DFT results

At the HSEsol level, Br3 Mo1 (#59) shows a unit cell volume (16 atoms) of 497.6 Å³ and a volume per atom of 31.10 Å³.

According to HSE06, Cu1 Pt1 Rh2 (#65) has a unit cell volume (8 atoms) of 109.3 Å³.

At the PBEsol level, As1 Cs3 S4 (#217) shows a conventional cell volume of 562.3 Å³ and a number of atoms in the cell of 16.

At the PBEsol level, RuRh2Pd (P4/mmm) shows a unit cell volume (4 atoms) of 54.88 Å³.

According to MACE-MPA-0 (machine-learned potential), Cd1 Cu1 O2 (#11) has a cell volume (8 atoms) of 109.6 Å³.

According to r2SCAN, Cu1 Hf2 Ru1 (#123) has a volume of the unit cell (Z = 1) of 67.28 Å³.

At the r2SCAN level, Ce3S4 (I-43d) shows a cell volume of 654.1 Å³ and a number of atoms in the cell of 28.

At the LDA level, Hf2Nb2C3N (Pmmm) shows a unit cell volume (Z = 1) of 90.13 Å³.

At the r2SCAN level, N3 P1 Ti1 (#9) shows a unit cell volume (20 atoms) of 262.6 Å³.

At the r2SCAN level, Ag1 F1 O1 (#2) shows a volume of the conventional unit cell of 89.70 Å³ and a number of atoms in the cell of 6.

According to r2SCAN+rVV10, K2 Ni1 O2 Sr2 Te2 (#139) (remark: not the ground state) has a volume of the unit cell (Z = 2) of 417.3 Å³.

At the LDA level, hexagonal NbB2 shows a unit-cell volume of 27.19 Å³ and a number of atoms in the cell of 3.

According to PBEsol, BeAg2SiTe4 (I-42m) has a cell volume V (16 atoms) of 437.2 Å³.

According to r2SCAN, Al3 Cu1 (#123) has a unit-cell volume of 58.44 Å³, a number of formula units Z of 1 and a volume per atom of 14.61 Å³.

According to MACE-MPA-0 (machine-learned potential), Cu2 O4 Si1 (#122) has a volume of the conventional unit cell of 324.5 Å³, a number of formula units Z of 4 and a volume per atom of 11.59 Å³.

According to r2SCAN, Bi2 Cs1 Na5 (#156) has a volume of the conventional unit cell of 299.3 Å³ and a number of formula units Z of 1.

According to r2SCAN, P1 Pt1 Rh1 (#216) has a unit-cell volume (12 atoms) of 175.4 Å³ and a volume per atom of 14.62 Å³.

At the rSCAN level, P1 Ti1 (#160) shows a cell volume (hexagonal axes) of 185.2 Å³, a number of atoms in the cell of 12 and a volume per atom of 15.43 Å³.

At the HSE06 level, Ba4 O12 Ti1 Zr3 (#229) shows a cell volume of 567.2 Å³ and a number of formula units Z of 2.

At the vdW-DF3-opt2 level, In4AsPSb2 (Cm) shows a unit cell volume (16 atoms) of 496.4 Å³.

At the HSE06 level, KLi(ClO4)2 (P-3) shows a unit cell volume of 174.0 Å³, a number of formula units Z of 1 and a volume per atom of 14.50 Å³.

At the MEAM (force field) level, D022 VNi3 shows a cell volume of 95.99 Å³, a number of formula units Z of 2 and a volume per atom of 12.00 Å³.

According to r2SCAN+SOC, In1 La2 Mg1 Ni1 (#123) has a volume of the unit cell of 140.3 Å³ and a number of formula units Z of 1.

At the SevenNet-l3i5 (machine-learned potential) level, ordered Ga0.8Al0.2P0.2As0.8 (#119) shows a unit cell volume (20 atoms) of 461.8 Å³.

At the r2SCAN level, Cs2 S3 (#36) shows a cell volume V (Z = 4) of 702.7 Å³ and a volume per atom of 35.14 Å³.

At the PBE level, Nd3Ni4Ge2Si2 (Immm) shows a unit cell volume of 390.9 Å³ and a number of atoms in the cell of 22.

At the r2SCAN level, Co1 In7 Ni14 (#38) shows a volume of the unit cell (44 atoms) of 610.3 Å³.

At the r2SCAN level, Hf3 Sn1 (#194) shows a unit cell volume (Z = 2) of 171.7 Å³ and a volume per atom of 21.47 Å³.

According to r2SCAN, B4 Mo1 Re3 (#187) has a volume of the unit cell of 84.96 Å³ and a number of atoms in the cell of 8.

At the r2SCAN+rVV10 level, I2 N2 Sn1 (#12) shows a cell volume (Z = 2) of 342.3 Å³ and a volume per atom of 34.23 Å³.

According to r2SCAN, Li3 O13 Sb5 (#146) has a volume of the conventional unit cell (hexagonal axes) of 815.2 Å³ and a number of atoms in the cell of 63.

At the PBE+U level, Li1 O5 P1 V1 (#39) shows a conventional cell volume of 366.1 Å³ and a number of formula units Z of 4.